Computed values

r²SCAN+rVV10 predicts that La$_{3}$SnSe$_{3}$ (I4/mmm) has a unit-cell volume of 797.7 Å³ and a number of formula units Z of 4.